Calculated properties

## cubic Pd₃TlH (space group #221), negative charge carriers (e⁻)
r²SCAN with spin–orbit coupling results
remark: The undoped crystal's own electrons and holes change the coefficient by 10 μV/K or more up to 10²¹ per cm³ at 300 K, up to 10²¹ at 600 K and up to 10²¹ at 900 K, and the second set's often at heavier doping and lower temperature too. Those values, of which some even have their sign reversed, hang on the overlap, and on giving electrons and holes the same relaxation time. r2SCAN can close a real gap. HSE06 gives these bands no gap
thermoelectric power at 600 K and a carrier density of 1e+18 cm⁻³: 17 μV K⁻¹
thermoelectric power at 600 K and a carrier density of 1e+19 cm⁻³: 16 μV K⁻¹
thermoelectric power at 600 K and a carrier density of 1e+20 cm⁻³: 16 μV K⁻¹
thermoelectric power at 600 K and a carrier density of 1e+21 cm⁻³: 12 μV K⁻¹

## Cs2Ca2P6O18·2H2O (space group P21/c)
r2SCAN results
m_e* (16° from c*): 0.50 m₀
conduction-band effective mass along b: 0.52 m₀
electron effective mass in a direction tilted 16 degrees from the a axis: 0.53 m₀